Computed values

Calculations on Sc2RuIn [P4/mmm] (at 4.5 GPa) with PET-OMAD-S (machine-learned potential) yield a minimum optical phonon frequency ω_min at the Γ point (imaginary modes negative) of 122.1 cm-1.
Calculations on Cd5Hg2S6Se [Imm2] (+2% uniaxial deformation along [100]) with DFT-PBEsol yield a minimum optical phonon frequency ω_min at the Γ point (imaginary modes negative) of 21.91 cm-1.
Calculations on copper(III) fluoride (CuF3) [C2/m] ((001) in-plane biaxial strain of -2.4%) with rVV10 yield a minimum optical phonon frequency ω_min at the Γ point (imaginary modes negative) of 152.4 cm-1.
With DFT-HSE06, we obtain for CaGe [Cmcm] a minimum optical phonon frequency ω_min at the Γ point (imaginary modes negative) of 85.28 cm-1.
Calculations on Ti2W3 [R-3m] (+3% biaxial strain in the (0001) plane, other dimensions held) with DFT-PBEsol yield a minimum optical phonon frequency ω_min at the Γ point (imaginary modes negative) of 133.1 cm-1.
Calculations on In2PAs [I-42d] with DFT-r2SCAN yield a minimum optical phonon frequency ω_min at the Γ point (imaginary modes negative) of 59.68 cm-1, an average lattice thermal conductivity at 300 K of 39.52 W/mK, a lattice thermal conductivity κ⊥ (normal to c) at 300 K of 38.41 W/mK, a κL along the c axis at 300 K of 41.75 W/mK and an average lattice thermal conductivity of the isotopically pure crystal at 300 K of 39.64 W/mK.
With DFT-PBEsol, we obtain for NbVN2 [Imm2] a minimum optical phonon frequency ω_min at the Γ point (imaginary modes negative) of 315.8 cm-1.
With DFT-r2SCAN, we obtain for RbNa2TaSe4 [I-42m] (at 2 GPa) a minimum optical phonon frequency ω_min at the Γ point (imaginary modes negative) of 43.42 cm-1, a ⟨ε∞⟩ of 4.256, a long-wavelength index of refraction (isotropic average) of 2.063 and a birefringence Δn (ne − no) of 0.000.
With r²SCAN+D3(BJ), we obtain for AuPS2 [Pm] ((100) in-plane biaxial strain of -1%) a minimum optical phonon frequency ω_min at the Γ point (imaginary modes negative) of 102.3 cm-1.
Calculations on NiCu2Sn4 [C2/m] (+2% uniaxial strain along [001]) with DFT-PBEsol yield a minimum optical phonon frequency ω_min at the Γ point (imaginary modes negative) of 72.43 cm-1.
Calculations on K2NaH2F [Cm] ((001) in-plane biaxial strain of +2.4%) with DFT-r2SCAN yield a minimum optical phonon frequency ω_min at the Γ point (imaginary modes negative) of -142.3 cm-1, a ⟨ε∞⟩ of 2.407 and a long-wavelength index of refraction (isotropic average) of 1.552.
With rVV10, we obtain for hexabromodisilane (SiBr3) [R-3] (under 2 GPa pressure) a minimum optical phonon frequency ω_min at the Γ point (imaginary modes negative) of 38.88 cm-1.
Calculations on Sr3Ga2O6 [I4/mmm] with DFT-r2SCAN yield a minimum optical phonon frequency ω_min at the Γ point (imaginary modes negative) of 85.74 cm-1.
Calculations on Hg2PoTe [P4/mmm] (+2% uniaxial deformation along [110]) with DFT-HSE06 yield a minimum optical phonon frequency ω_min at the Γ point (imaginary modes negative) of 14.77 cm-1.
With PET-OMat-S (machine-learned potential), we obtain for In2Ga3BAs6 [Pmm2] a minimum optical phonon frequency ω_min at the Γ point (imaginary modes negative) of 39.99 cm-1, an average lattice thermal conductivity at 300 K of 8.378 W/mK and an average lattice thermal conductivity of the isotopically pure crystal at 300 K of 8.445 W/mK.
With DFT-PBEsol, we obtain for Hf3ZrN2 [Amm2] a minimum optical phonon frequency ω_min at the Γ point (imaginary modes negative) of 28.62 cm-1.